Calculated properties

| compound | space group | system | theory | result |
|---|---|---|---|---|
| stannite-type Cu₂CdGeTe₄ | - | - | DFT (PBEsol) | lowest q = 0 optical phonon frequency ν_opt (minus sign if imaginary) 39.63 cm^-1; mean coefficient of linear thermal expansion at T = 300 K 7.608 ×10⁻⁶ K⁻¹; overall Grueneisen parameter (T = 300 K) 0.861; isobaric heat capacity Cp at T = 300 K 193.76 J/(mol K); entropy S at T = 298.15 K 339.12 J/(mol K) |
| Ir3Ge | I4/mcm | - | DFT (PBEsol) | lowest q = 0 optical phonon frequency ν_opt (minus sign if imaginary) 75.12 cm^-1; mean coefficient of linear thermal expansion at T = 300 K 7.092 ×10⁻⁶ K⁻¹; overall Grueneisen parameter (T = 300 K) 2.364; isobaric heat capacity Cp at T = 300 K 97.88 J/(mol K); entropy S at T = 298.15 K 140.68 J/(mol K) |
| P2 Sr1 Tl2 | P6₃/mmc, #194 | - | DFT (PBEsol) | lowest q = 0 optical phonon frequency ν_opt (minus sign if imaginary) 24.32 cm^-1; mean coefficient of linear thermal expansion at T = 300 K 12.94 ×10⁻⁶ K⁻¹; α⊥c(300 K) 12.17 ×10⁻⁶ K⁻¹; linear thermal expansion coefficient parallel to the c axis at 300 K 14.48 ×10⁻⁶ K⁻¹; overall Grueneisen parameter (T = 300 K) 1.265; isobaric heat capacity Cp at T = 300 K 120.20 J/(mol K) |
| Cd1 Pb2 Se3 | P3̄m1, #164 | - | PET-OMAD-S (machine-learned potential) | lowest q = 0 optical phonon frequency ν_opt (minus sign if imaginary) 47.22 cm^-1; mean coefficient of linear thermal expansion at T = 300 K 20.52 ×10⁻⁶ K⁻¹; α⊥c(300 K) 3.569 ×10⁻⁶ K⁻¹; linear thermal expansion coefficient parallel to the c axis at 300 K 54.41 ×10⁻⁶ K⁻¹; overall Grueneisen parameter (T = 300 K) 2.139; isobaric heat capacity Cp at T = 300 K 153.06 J/(mol K) |
| Cu1 Mg1 Pd1 Y1 | F4̄3m, #216 | - | DFT (r2SCAN) | lowest q = 0 optical phonon frequency ν_opt (minus sign if imaginary) 79.41 cm^-1; mean coefficient of linear thermal expansion at T = 300 K 17.02 ×10⁻⁶ K⁻¹; overall Grueneisen parameter (T = 300 K) 1.985; isobaric heat capacity Cp at T = 300 K 100.36 J/(mol K); entropy S at T = 298.15 K 163.48 J/(mol K) |
| Al2 In1 Sb3 | I4̄m2, #119 | - | DFT (PBEsol) | lowest q = 0 optical phonon frequency ν_opt (minus sign if imaginary) 44.52 cm^-1; mean coefficient of linear thermal expansion at T = 300 K 4.315 ×10⁻⁶ K⁻¹; overall Grueneisen parameter (T = 300 K) 0.518; isobaric heat capacity Cp at T = 300 K 140.04 J/(mol K); entropy S at T = 298.15 K 222.00 J/(mol K) |
| B1 Mg3 N3 | P4/mmm, #123 | at 5 GPa | DFT (r2SCAN) | lowest q = 0 optical phonon frequency ν_opt (minus sign if imaginary) 151.2 cm^-1; mean coefficient of linear thermal expansion at T = 300 K 9.023 ×10⁻⁶ K⁻¹; α⊥c(300 K) 10.59 ×10⁻⁶ K⁻¹; linear thermal expansion coefficient parallel to the c axis at 300 K 5.884 ×10⁻⁶ K⁻¹; overall Grueneisen parameter (T = 300 K) 1.436; isobaric heat capacity Cp at T = 300 K 120.26 J/(mol K) |
| Mo1 W1 | Cmmm, #65 | - | DFT (PBEsol) | lowest q = 0 optical phonon frequency ν_opt (minus sign if imaginary) 144.7 cm^-1; mean coefficient of linear thermal expansion at T = 300 K 4.737 ×10⁻⁶ K⁻¹; overall Grueneisen parameter (T = 300 K) 1.696; isobaric heat capacity Cp at T = 300 K 47.88 J/(mol K); entropy S at T = 298.15 K 61.38 J/(mol K) |
| ZrIrP | F-43m | - | PET-OMAD-S (machine-learned potential) | lowest q = 0 optical phonon frequency ν_opt (minus sign if imaginary) 186.7 cm^-1; mean coefficient of linear thermal expansion at T = 300 K 6.208 ×10⁻⁶ K⁻¹; overall Grueneisen parameter (T = 300 K) 1.689; isobaric heat capacity Cp at T = 300 K 69.78 J/(mol K); entropy S at T = 298.15 K 93.63 J/(mol K) |
| B1 Zr1 | Cmcm, #63 | - | DFT (r2SCAN) | lowest q = 0 optical phonon frequency ν_opt (minus sign if imaginary) 216.1 cm^-1; mean coefficient of linear thermal expansion at T = 300 K 6.185 ×10⁻⁶ K⁻¹; overall Grueneisen parameter (T = 300 K) 1.310; isobaric heat capacity Cp at T = 300 K 40.28 J/(mol K); entropy S at T = 298.15 K 38.82 J/(mol K) |
| MgCdSe2 | I-42d | - | DFT (r2SCAN) | lowest q = 0 optical phonon frequency ν_opt (minus sign if imaginary) 53.46 cm^-1; mean coefficient of linear thermal expansion at T = 300 K 4.410 ×10⁻⁶ K⁻¹; overall Grueneisen parameter (T = 300 K) 0.473; isobaric heat capacity Cp at T = 300 K 94.16 J/(mol K); entropy S at T = 298.15 K 150.60 J/(mol K) |
| Lu1 N3 W1 | P2₁/m, #11 | - | DFT (r2SCAN) | lowest q = 0 optical phonon frequency ν_opt (minus sign if imaginary) 81.95 cm^-1; mean coefficient of linear thermal expansion at T = 300 K 7.735 ×10⁻⁶ K⁻¹; overall Grueneisen parameter (T = 300 K) 0.713; isobaric heat capacity Cp at T = 300 K 91.75 J/(mol K); entropy S at T = 298.15 K 103.75 J/(mol K) |
| C1 La1 Mo2 Si2 | P4/mmm, #123 | - | DFT (r2SCAN) | lowest q = 0 optical phonon frequency ν_opt (minus sign if imaginary) 125.7 cm^-1; mean coefficient of linear thermal expansion at T = 300 K 8.047 ×10⁻⁶ K⁻¹; overall Grueneisen parameter (T = 300 K) 1.890; isobaric heat capacity Cp at T = 300 K 132.24 J/(mol K); entropy S at T = 298.15 K 149.58 J/(mol K) |
| Al1 Cu1 Ru2 | P4/mmm, #123 | - | DFT (PBEsol) | lowest q = 0 optical phonon frequency ν_opt (minus sign if imaginary) 44.69 cm^-1; mean coefficient of linear thermal expansion at T = 300 K 8.815 ×10⁻⁶ K⁻¹; overall Grueneisen parameter (T = 300 K) 2.045; isobaric heat capacity Cp at T = 300 K 94.20 J/(mol K); entropy S at T = 298.15 K 113.12 J/(mol K) |
| Ga2 Mg1 Zr1 | P4/mmm, #123 | - | PET-OMAD-S (machine-learned potential) | lowest q = 0 optical phonon frequency ν_opt (minus sign if imaginary) 126.3 cm^-1; mean coefficient of linear thermal expansion at T = 300 K 24.98 ×10⁻⁶ K⁻¹; α⊥c(300 K) -14.93 ×10⁻⁶ K⁻¹; linear thermal expansion coefficient parallel to the c axis at 300 K 104.8 ×10⁻⁶ K⁻¹; overall Grueneisen parameter (T = 300 K) 2.557; isobaric heat capacity Cp at T = 300 K 99.48 J/(mol K) |
| Pt2Mo-type MoNi₂ | Immm, #71 | - | DFT (PBEsol) | lowest q = 0 optical phonon frequency ν_opt (minus sign if imaginary) 161.2 cm^-1; mean coefficient of linear thermal expansion at T = 300 K 8.199 ×10⁻⁶ K⁻¹; overall Grueneisen parameter (T = 300 K) 1.938; isobaric heat capacity Cp at T = 300 K 71.67 J/(mol K); entropy S at T = 298.15 K 85.77 J/(mol K) |